Formula, Space group, Method, Vzz at the N nucleus [×10²¹ V/m²], (Vxx − Vyy)/Vzz at the N site, Absolute value of the nuclear quadrupole coupling constant of nitrogen [MHz], N NQR frequency ν_NQR (highest line) [MHz]
C7H13FeNO9, #2, r2SCAN+U+rVV10, -7.70, 0.20, 3.81, 3.04